| formula | symmetry | theory | cell volume [Å³] | number of atoms in the cell | volume per atom [Å³] |
|---|---|---|---|---|---|
| YBeScO₄ | Pnma | r2SCAN | 325.9 | 28 | 11.64 |